First-principles data

Crystal, Symmetry, Method, Result
CdBa2O3, Cmcm, r2SCAN+rVV10, unit-cell volume 442.3 Å³; number of formula units Z 4
Ca7Sb3O2, I4/mmm, r2SCAN+rVV10, unit-cell volume 573.1 Å³; number of atoms in the cell 24
Cd2RaSb2, P-3m1, SCAN, unit-cell volume (Z = 1) 167.0 Å³
NaCl-type scandium arsenide, -, RPBE, unit-cell volume 169.2 Å³; number of formula units Z 4
InAu5, P2/m, r²SCAN, unit-cell volume 108.6 Å³; number of formula units Z 1
CsCl-type HgLa, -, revPBE+D3(BJ), unit-cell volume 57.24 Å³; number of formula units Z 1; volume per atom 28.62 Å³
GaPH2Br2, Imm2, r²SCAN, unit-cell volume 274.9 Å³; number of atoms in the cell 12
strontium metatantalate, C2/m, GGA-PBEsol, unit-cell volume (Z = 2) 262.2 Å³; volume per atom 14.57 Å³
GaNiTb2, Amm2, r²SCAN, unit-cell volume (8 atoms) 175.7 Å³; volume per atom 21.96 Å³
NbYSe2Te2, P-6m2, r2SCAN+D3(BJ), unit-cell volume 164.3 Å³; number of formula units Z 1; volume per atom 27.38 Å³
AlNiLaMg, Cmc21, SevenNet-l3i5 (machine-learned potential), unit-cell volume (Z = 4) 330.6 Å³
LaSVO6, C2/c, PBE+U, unit-cell volume 439.2 Å³; number of formula units Z 4; volume per atom 12.20 Å³
ZrSc2Al, P4/mmm, SOGGA, unit-cell volume (4 atoms) 83.63 Å³; volume per atom 20.91 Å³
AlB, R3m, PET-OMat-S (machine-learned potential), unit-cell volume (hexagonal axes) 135.3 Å³; number of formula units Z 6
potassium dimolybdate, P-1, r2SCAN+rVV10, unit-cell volume (Z = 2) 339.9 Å³
Bi2AgNi, P-3m1, PET-OMat-S (machine-learned potential), unit-cell volume (Z = 1) 92.74 Å³